Simulation summary

The Co interstitial (Co_{i}) in a-ZrO2 (averaged over sites) was studied in HSE06 (remark: this method missed its lab check; a learned potential made the glass; often inside a band), where its vertical level above valence band (charge +2 to +3) equals 0.16 eV and its vertical level below conduction band (charge +2 to +3) equals 5.05 eV.